Simulation summary

According to r2SCAN + SOC, holes in NaBaSbS3 in P21/c has a Seebeck coefficient S at T = 600 K and doping concentration 1e+18 cm⁻³ of 637 uV/K, a Seebeck coefficient S at T = 600 K and doping concentration 1e+19 cm⁻³ of 439 uV/K, a Seebeck coefficient S at T = 600 K and doping concentration 1e+20 cm⁻³ of 248 uV/K and a Seebeck coefficient S at T = 600 K and doping concentration 1e+21 cm⁻³ of 85 uV/K.
According to r2SCAN + SOC, p-type carriers in AgBaFS in P4/nmm has a Seebeck coefficient S at T = 600 K and doping concentration 1e+18 cm⁻³ of 693 uV/K, a Seebeck coefficient S at T = 600 K and doping concentration 1e+19 cm⁻³ of 495 uV/K, a Seebeck coefficient S at T = 600 K and doping concentration 1e+20 cm⁻³ of 296 uV/K and a Seebeck coefficient S at T = 600 K and doping concentration 1e+21 cm⁻³ of 104 uV/K.
At the r2SCAN + SOC level, holes in Na2CuAs in Cmcm (remark: The undoped crystal's own electrons and holes change the coefficient by 10 μV/K or more up to 10¹⁹ per cm³ at 900 K, and the second set's often at heavier doping and lower temperature too. Those values hang on the gap, and on giving electrons and holes the same relaxation time. r2SCAN usually makes a gap too narrow. HSE06 gives these bands a gap of 1.27 eV) shows a Seebeck coefficient S at T = 600 K and doping concentration 1e+18 cm⁻³ of 668 uV/K, a Seebeck coefficient S at T = 600 K and doping concentration 1e+19 cm⁻³ of 471 uV/K, a Seebeck coefficient S at T = 600 K and doping concentration 1e+20 cm⁻³ of 278 uV/K and a Seebeck coefficient S at T = 600 K and doping concentration 1e+21 cm⁻³ of 100 uV/K.
According to r2SCAN + SOC, mobile electrons in molybdenum trioxide (MoO3) in Pc has a Seebeck coefficient S at T = 600 K and doping concentration 1e+18 cm⁻³ of -632 uV/K, a Seebeck coefficient S at T = 600 K and doping concentration 1e+19 cm⁻³ of -434 uV/K, a Seebeck coefficient S at T = 600 K and doping concentration 1e+20 cm⁻³ of -236 uV/K and a Seebeck coefficient S at T = 600 K and doping concentration 1e+21 cm⁻³ of -56 uV/K.
According to r2SCAN + SOC, mobile electrons in calcium selenate (CaSeO4) in Cmce has a Seebeck coefficient S at T = 600 K and doping concentration 1e+18 cm⁻³ of -514 uV/K, a Seebeck coefficient S at T = 600 K and doping concentration 1e+19 cm⁻³ of -318 uV/K and a Seebeck coefficient S at T = 600 K and doping concentration 1e+20 cm⁻³ of -140 uV/K.
At the r2SCAN + SOC level, p-type carriers in niobium pentoxide (Nb2O5) in C2 shows a Seebeck coefficient S at T = 600 K and doping concentration 1e+18 cm⁻³ of 658 uV/K, a Seebeck coefficient S at T = 600 K and doping concentration 1e+19 cm⁻³ of 460 uV/K, a Seebeck coefficient S at T = 600 K and doping concentration 1e+20 cm⁻³ of 267 uV/K and a Seebeck coefficient S at T = 600 K and doping concentration 1e+21 cm⁻³ of 114 uV/K.
At the r2SCAN + SOC level, mobile electrons in thallium tetrafluoroaluminate (TlAlF4) in I4/mcm shows a Seebeck coefficient S at T = 600 K and doping concentration 1e+18 cm⁻³ of -646 uV/K, a Seebeck coefficient S at T = 600 K and doping concentration 1e+19 cm⁻³ of -448 uV/K, a Seebeck coefficient S at T = 600 K and doping concentration 1e+20 cm⁻³ of -256 uV/K and a Seebeck coefficient S at T = 600 K and doping concentration 1e+21 cm⁻³ of -98 uV/K.
According to r2SCAN + SOC, electrons in RbCdZrF7 in Cmcm has a Seebeck coefficient S at T = 600 K and doping concentration 1e+18 cm⁻³ of -523 uV/K, a Seebeck coefficient S at T = 600 K and doping concentration 1e+19 cm⁻³ of -326 uV/K and a Seebeck coefficient S at T = 600 K and doping concentration 1e+20 cm⁻³ of -146 uV/K.